Simulation summary

CoHC5O4 (C2/m) by r2SCAN meta-GGA → Co-site V_zz -7.36 ×10²¹ V/m², EFG asymmetry parameter η at the Co site 0.63, abs(C_Q) for Co 74.7 MHz, highest Co NQR frequency 15.3 MHz, H-site V_zz 2.86 ×10²¹ V/m², EFG asymmetry parameter η at the H site 0.04
LaNi2GaSi (P4/nmm) by r2SCAN meta-GGA → La-site V_zz 7.07 ×10²¹ V/m², EFG asymmetry parameter η at the La site 0.00, abs(C_Q) for La 35.2 MHz, highest La NQR frequency 7.54 MHz, Ga-site V_zz -3.49 ×10²¹ V/m², EFG asymmetry parameter η at the Ga site 0.00
KSe3YZn (Cmcm, No. 63) by r²SCAN+rVV10 → K-site V_zz 0.077 ×10²¹ V/m², EFG asymmetry parameter η at the K site 0.23, abs(C_Q) for K 0.112 MHz, highest K NQR frequency 0.057 MHz, Y-site V_zz 4.05 ×10²¹ V/m², EFG asymmetry parameter η at the Y site 0.12
AsGePt5 (P4/mmm, No. 123) by r2SCAN meta-GGA → Ge-site V_zz 1.33 ×10²¹ V/m², EFG asymmetry parameter η at the Ge site 0.00, abs(C_Q) for Ge 6.32 MHz, highest Ge NQR frequency 1.05 MHz, As-site V_zz 1.91 ×10²¹ V/m², EFG asymmetry parameter η at the As site 0.00
La3Ga3Si2 (Cmcm) by r2SCAN meta-GGA → Si-site V_zz -3.06 ×10²¹ V/m², EFG asymmetry parameter η at the Si site 0.44
PdSbAs2 (C2/m) by r2SCAN meta-GGA → Sb-site V_zz 19.6 ×10²¹ V/m², EFG asymmetry parameter η at the Sb site 0.89, abs(C_Q) for Sb 257 MHz, highest Sb NQR frequency 69.3 MHz, As-site V_zz -8.94 ×10²¹ V/m², EFG asymmetry parameter η at the As site 0.54
CaMoN4Sr2 (Pmn21, No. 31) by r2SCAN meta-GGA → Sr-site V_zz -4.69 ×10²¹ V/m², EFG asymmetry parameter η at the Sr site 0.16, abs(C_Q) for Sr 34.6 MHz, highest Sr NQR frequency 5.75 MHz, Ca-site V_zz 1.66 ×10²¹ V/m², EFG asymmetry parameter η at the Ca site 0.23
Ca4AgZn3 (Pmm2) by r2SCAN meta-GGA → Ag-site V_zz 6.00 ×10²¹ V/m², EFG asymmetry parameter η at the Ag site 0.98
Ag7CrF12 (R-3, No. 148) by r²SCAN+U → Cr-site V_zz -0.46 ×10²¹ V/m², EFG asymmetry parameter η at the Cr site 0.00, abs(C_Q) for Cr 1.66 MHz, highest Cr NQR frequency 0.832 MHz
BaPdCuSb2 (P4/nmm) by r2SCAN meta-GGA → Ba-site V_zz 3.72 ×10²¹ V/m², EFG asymmetry parameter η at the Ba site 0.00, abs(C_Q) for Ba 21.2 MHz, highest Ba NQR frequency 10.6 MHz, Pd-site V_zz -3.69 ×10²¹ V/m², EFG asymmetry parameter η at the Pd site 0.00
CaGeIr2Ti (I-4m2, No. 119) by r2SCAN meta-GGA → Ca-site V_zz 4.10 ×10²¹ V/m², EFG asymmetry parameter η at the Ca site 0.00, abs(C_Q) for Ca 4.04 MHz, highest Ca NQR frequency 0.866 MHz, Ti-site V_zz 0.27 ×10²¹ V/m², EFG asymmetry parameter η at the Ti site 0.00
EuSe4Y2 (Pnma, No. 62) by r²SCAN+rVV10 → Eu-site V_zz -2.18 ×10²¹ V/m², EFG asymmetry parameter η at the Eu site 0.76, abs(C_Q) for Eu 47.6 MHz, highest Eu NQR frequency 13.1 MHz